Calculated properties

β-MoNi4, temperature: 300 K by DFT (r2SCAN) => force from third-order IFCs as % of that from second-order IFCs at classical thermal displacements 15, percentage contribution of four-phonon processes to the scattering of heat-carrying phonons 11, percentage of lattice thermal conductivity from wave-like tunnelling 1
Mg3ZnO2S2 (Pmm2) by DFT (PBEsol) => direction-averaged optical dielectric constant 5.464, direction-averaged n(0) 2.337
In2HfO5 (Pnma, orthorhombic) by Boltzmann equation in the hybrid HSE06 => relative coherence contribution to the lattice thermal conductivity at room temperature (BTE, HSE06) 27.73 %, ratio of maximum to minimum directional lattice thermal conductivity at room temperature from the Boltzmann transport equation with HSE06 1.41, smallest principal value of the lattice thermal conductivity tensor at room temperature (HSE06) 2.10 W m⁻¹ K⁻¹, mean relative phonon linewidth at room temperature (BTE, HSE06) 6.06 %, average lattice thermal conductivity at room temperature from the Boltzmann transport equation (HSE06) 2.55 W m⁻¹ K⁻¹
P63/mmc MoTe2(0001) on Pmn21 Cu2ZnSiS4(010) by r2SCAN+rVV10 with HSE06 band edges => valence band offset ΔEv (positive if lower in the substrate) 0.10 eV, conduction band offset ΔEc (positive if lower in the substrate) -1.39 eV